{"formula": "SrAl2GeO6", "sg": "C2/c", "case": "at 600 K", "xc": "r²SCAN", "cubic forces at classical thermal displacements percent of harmonic": 21, "four phonon percent of heat carrying phonons scattering": 23, "tunnelling percent of conductivity": 40}
{"formula": "Al4NiO8Zn", "sg": "R3m", "case": "at T = 600 K", "xc": "r2SCAN+U", "cubic forces at classical thermal displacements percent of harmonic": 20, "four phonon percent of heat carrying phonons scattering": 7, "tunnelling percent of conductivity": 34}
{"formula": "β-vanadium oxyphosphate", "case": "at T = 300 K", "xc": "r²SCAN", "cubic forces at classical thermal displacements percent of harmonic": 14, "four phonon percent of heat carrying phonons scattering": 11, "tunnelling percent of conductivity": 9}
{"formula": "BaO5Y2Zn", "sg": "Pnma", "case": "at T = 300 K", "xc": "r²SCAN", "cubic forces at classical thermal displacements percent of harmonic": 15, "four phonon percent of heat carrying phonons scattering": 9, "tunnelling percent of conductivity": 20}
{"formula": "ordered Hg0.5Cd0.5O", "sg": "C2/m", "case": "at T = 300 K", "xc": "r²SCAN", "cubic forces at classical thermal displacements percent of harmonic": 19, "four phonon percent of heat carrying phonons scattering": 8, "tunnelling percent of conductivity": 1}
{"formula": "Fe3Sb2Ti2", "sg": "R3m", "case": "at T = 300 K", "xc": "r²SCAN", "cubic forces at classical thermal displacements percent of harmonic": 15, "four phonon percent of heat carrying phonons scattering": 3, "tunnelling percent of conductivity": 1}
{"formula": "AgBS2", "sg": "R3c", "case": "at T = 300 K", "xc": "r²SCAN", "cubic forces at classical thermal displacements percent of harmonic": 17}
{"formula": "CuZn2F6", "sg": "P21/c", "case": "at 300 K", "xc": "r²SCAN", "cubic forces at classical thermal displacements percent of harmonic": 23, "four phonon percent of heat carrying phonons scattering": 10, "tunnelling percent of conductivity": 21}
{"formula": "MgZnO2", "sg": "R-3m", "case": "at 600 K", "xc": "r²SCAN", "cubic forces at classical thermal displacements percent of harmonic": 22, "four phonon percent of heat carrying phonons scattering": 19, "tunnelling percent of conductivity": 12}
{"formula": "CrMoO3", "sg": "R-3", "case": "at T = 600 K", "xc": "r2SCAN+U", "cubic forces at classical thermal displacements percent of harmonic": 21, "four phonon percent of heat carrying phonons scattering": 4, "tunnelling percent of conductivity": 2}
{"formula": "GeOSe2Sr", "sg": "P212121", "case": "at T = 300 K", "xc": "r²SCAN", "cubic forces at classical thermal displacements percent of harmonic": 18, "four phonon percent of heat carrying phonons scattering": 8, "tunnelling percent of conductivity": 15}
{"formula": "BaP3", "sg": "C2/m", "case": "at T = 300 K", "xc": "r²SCAN", "cubic forces at classical thermal displacements percent of harmonic": 18, "four phonon percent of heat carrying phonons scattering": 8, "tunnelling percent of conductivity": 2}
{"formula": "Ce3GeNaS7", "sg": "P63", "case": "at T = 600 K", "xc": "r²SCAN", "cubic forces at classical thermal displacements percent of harmonic": 25, "four phonon percent of heat carrying phonons scattering": 8, "tunnelling percent of conductivity": 25}
{"formula": "HfO6Si2", "sg": "C2/c", "case": "at T = 300 K", "xc": "r²SCAN", "cubic forces at classical thermal displacements percent of harmonic": 12, "four phonon percent of heat carrying phonons scattering": 13, "tunnelling percent of conductivity": 3}
{"formula": "orthorhombic nickel germanide", "case": "at T = 600 K", "xc": "r²SCAN", "cubic forces at classical thermal displacements percent of harmonic": 28, "four phonon percent of heat carrying phonons scattering": 12, "tunnelling percent of conductivity": 8}
{"formula": "CaCuO2", "sg": "Cmcm", "case": "at T = 300 K", "xc": "r²SCAN", "cubic forces at classical thermal displacements percent of harmonic": 17, "four phonon percent of heat carrying phonons scattering": 9, "tunnelling percent of conductivity": 5}